We ran DFT-r2SCAN on Cs2CdZn3F12 (space group R-3m) and found that its N(EF) is 0.23 per eV per atom.

When TaAl12 (space group Im-3) is calculated with DFT-r2SCAN, the N(EF) is 0.56 per eV per atom.